Simulation summary

La2IrIn8 in P4/mmm by r²SCAN => vibrational Helmholtz free energy at 50 K 18 meV atom⁻¹, vibrational Helmholtz free energy at 100 K 10 meV atom⁻¹, vibrational Helmholtz free energy at 200 K -19 meV atom⁻¹, vibrational Helmholtz free energy at 298 K -60 meV atom⁻¹, vibrational Helmholtz free energy at 600 K -231 meV atom⁻¹, vibrational Helmholtz free energy at 1000 K -517 meV atom⁻¹
MnPd3Cu2 in P-3m1 by r²SCAN (remark: metallic, and in good metals electrons carry most of the heat) => bulk/shear modulus ratio 3.17, longitudinal elastic wave velocity (vl) 4.77 km s⁻¹, shear-wave speed cs 2.25 km s⁻¹, mean sound velocity vm 2.53 km s⁻¹, Debye temp. 315 K, theoretical minimum κL 0.90 W/mK
molybdic anhydride in P-1 by r2SCAN shifted to the HSE06 gap => refractive index n for 589 nm light polarised almost normal to the a–b plane 2.40, 589 nm refractive index along an indicatrix axis inclined at 11° to b 2.49, refractive index n at 3° from [100] (λ = 589 nm) 2.61
Mg4IrPtGe2 in P-6m2 by r²SCAN => ρλ along the worst axis 703 ×10⁻¹⁶ Ω m²
PuCo2B2 in I4/mmm by r²SCAN => largest site-resolved magnetic moment 4.69 μB, magnetization 0.98 T, Fermi-level spin polarization magnitude 47 %
MgSeO3·6H2O in R3 by r2SCAN+rVV10 => Mg phonon band center 315 cm^-1, H phonon band center 1676 cm^-1, Se phonon band center 238 cm^-1, O phonon band center 408 cm^-1
InAs0.125P0.875/indium phosphide interface, (110) orientation, at the in-plane lattice constant of InP by HSE06 with spin–orbit coupling => electron barrier from the first layer into the second layer 0.0348 eV, hole barrier from the first layer into the second layer 0.105 eV, calculated bandgap of the first layer 1.24 eV, calculated bandgap of the second layer 1.38 eV
Ti3OsIr in I4mm by r²SCAN => B0 216 GPa
C14H15NO2 in P-1 by r2SCAN+rVV10 => hole effective mass along a direction 14° from [101] 5.2 mₑ, hole effective mass along a direction 19° from [01−1] 14 mₑ, hole effective mass along a direction 27° from [10−1] 18 mₑ
C16H20MnN6O8 in P-1 by r2SCAN+rVV10 => stiffness coefficient c11 26.6 GPa, stiffness coefficient c12 18.9 GPa, stiffness coefficient c13 18.1 GPa, stiffness coefficient c22 38.8 GPa, stiffness coefficient c23 12.7 GPa, stiffness coefficient c33 84.3 GPa
CuBSe2 in C2/m by r2SCAN with spin–orbit coupling (remark: The undoped crystal's own electrons and holes change the coefficient by 10 μV/K or more up to 10²¹ per cm³ at 300 K, up to 10²¹ at 600 K and up to 10²¹ at 900 K, and the second set's often at heavier doping and lower temperature too. Those values hang on the overlap, and on giving electrons and holes the same relaxation time. r2SCAN can close a real gap) => 300 K undoped thermopower along the axis of third-highest σ 16 μV K⁻¹, 600 K undoped thermopower along the axis of third-highest σ 21 μV K⁻¹, 900 K undoped thermopower along the axis of third-highest σ 21 μV K⁻¹
Na2CoV2O4F6·2H2O in P2_1/c by r2SCAN+U => net spin moment 0.1 μB/atom